Calculations on AgSbTe2 (No. 166) with hybrid DFT (HSE06) yield a heat of formation of -0.11 eV per atom. Measurements on AgSbTe2 (Fm-3m) find a formation enthalpy of -44.5 kJ/mol (298 K, EMF). With r2SCAN+rVV10, we obtain for AlCdLiP2 (No. 115) a heat of formation of -0.52 eV per atom. With r2SCAN+rVV10, we obtain for CdNO3Br (No. 7) a heat of formation of -0.70 eV per atom. Calculations on HfAl2S4 (No. 164) with r2SCAN+rVV10 yield a heat of formation of -1.34 eV per atom.